Simulation summary

[r²SCAN+rVV10] C4 Ta1 Zr5 [P3m1]: volume of the unit cell (Z = 1) = 153.5 Å³, volume per atom = 15.35 Å³
[DFT (PBE)] L12 Fe3Ga [Pm-3m]: volume of the unit cell = 49.06 Å³, number of formula units Z = 1
[r2SCAN meta-GGA] Ag1 Cd1 Na1 S1 Se1 [P3m1]: volume of the unit cell (Z = 2) = 228.7 Å³, volume per atom = 22.87 Å³
[PW91] Ca1 F2 [Pmc21]: volume of the unit cell (Z = 2) = 87.44 Å³
[DFT (PBEsol)] Al2 In1 Sb3 [I-4m2]: volume of the unit cell = 371.8 Å³, number of formula units Z = 2, volume per atom = 30.99 Å³
[HSE06 hybrid DFT] SrGa6 [P4/mmm]: volume of the unit cell (7 atoms) = 148.3 Å³, volume per atom = 21.18 Å³
[rSCAN] As3 Ga2 In1 [P3m1]: volume of the unit cell (Z = 1) = 148.1 Å³, volume per atom = 24.68 Å³
[r²SCAN+D4] WTeSe [C2/m]: volume of the unit cell (Z = 4) = 289.7 Å³, volume per atom = 24.14 Å³
[DFT (PBEsol)] Pb1 S3 Sn2 [Immm]: volume of the unit cell = 291.9 Å³, number of formula units Z = 2
[PET-OMAD-S (machine-learned potential)] Ti4RuAg [P4/mmm]: volume of the unit cell (Z = 1) = 94.54 Å³
[DFT (PBEsol)] Al1 As1 Ga2 Sb2 [P1]: volume of the unit cell (Z = 1) = 160.2 Å³, volume per atom = 26.70 Å³
[DFT (PBEsol)] AlB2-type TaB2 [P6/mmm]: volume of the unit cell = 27.16 Å³, number of atoms in the cell = 3
[r2SCAN meta-GGA] Rh3PbSn2 [P6/mmm]: volume of the unit cell = 119.2 Å³, number of formula units Z = 1
[HSE06 hybrid DFT] Cl6 W1 [R-3]: volume of the unit cell (hexagonal axes, Z = 3) = 735.6 Å³
[PET-MAD-S 1.6 (machine-learned potential)] Cd3 Pb1 S4 [R3m]: volume of the unit cell (hexagonal axes, 24 atoms) = 660.0 Å³, volume per atom = 27.50 Å³
[DFT (PBEsol)] TaNbP2 [Pc]: volume of the unit cell = 124.2 Å³, number of atoms in the cell = 8
[r²SCAN+U] Al1 Co1 Fe1 O4 [P4122]: volume of the unit cell = 283.6 Å³, number of formula units Z = 4
[r2SCAN meta-GGA] Li3 N1 O3 U1 [Immm]: volume of the unit cell (Z = 2) = 165.8 Å³, volume per atom = 10.36 Å³
[DFT (PBE)] As1 B3 In3 Sb5 [P3m1]: volume of the unit cell = 288.6 Å³, number of formula units Z = 1
[PET-OMat-S (machine-learned potential)] zincite (ZnO): volume of the unit cell (Z = 2) = 49.64 Å³
[r2SCAN meta-GGA] Al3 Pt2 [P-3m1]: volume of the unit cell = 79.70 Å³, number of formula units Z = 1
[optPBE-vdW] Cu2 Ti1 [Cmcm]: volume of the unit cell = 163.3 Å³, number of atoms in the cell = 12
[r2SCAN meta-GGA] Ta [Im-3m]: volume of the unit cell (2 atoms) = 36.29 Å³
[SevenNet-l3i5 (machine-learned potential)] ordered Zr0.5Hf0.5O2 [P-4m2]: volume of the unit cell = 69.07 Å³, number of atoms in the cell = 6